1. LuYAl2O6 in P4/mmm: MACE-MPA-0 (machine-learned potential) unit cell volume 100.0 Å³, number of formula units Z 1, volume per atom 10.00 Å³